Simulation summary

With r²SCAN, we obtain for Y7Hf (space group No. 225) a net magnetic moment of 0.0 μB/atom.
Calculations on tetragonal perovskite KCrF3 with r2SCAN+U yield a net magnetic moment of 0.0 μB/atom.
With r²SCAN, we obtain for InZr2N3 (space group No. 164) a net magnetic moment of 0.0 μB/atom.
Calculations on BaY3InSi2 (space group No. 14) with r²SCAN yield a net magnetic moment of 0.1 μB/atom.